{"formula": "BrCl3GaLi", "sg": "#1", "xc": "DFT-PBEsol", "remark": "doubtful", "mean NN distance [Å]": 2.244, "a-axis length [Å]": 5.843, "unit cell dimension b [Å]": 5.881, "cell length c [Å]": 6.390}
{"formula": "N2OZr2", "sg": "#139", "case": "+1.6% (001) biaxial strain, out-of-plane dimension fixed", "xc": "DFT (r2SCAN)", "mean NN distance [Å]": 2.060, "minimum distance from Zr to its nearest neighbors [Å]": 1.976, "longest center-to-vertex distance in the Zr coordination polyhedron [Å]": 2.187}
{"formula": "Pb3SeTe5Zn3", "sg": "#156", "case": "using the Cd3Zn3SeTe5 cell parameters", "xc": "DFT (r2SCAN)", "mean NN distance [Å]": 2.696, "average Pb-site bond length (4 nearest neighbors) [Å]": 2.951}
{"formula": "Co2GaHf2InIr2", "sg": "#115", "case": "+2% (001) biaxial strain, out-of-plane dimension fixed", "xc": "DFT (r2SCAN)", "mean NN distance [Å]": 2.728, "minimum distance from Ir to its nearest neighbors [Å]": 2.743, "longest center-to-vertex distance in the Ir coordination polyhedron [Å]": 3.302}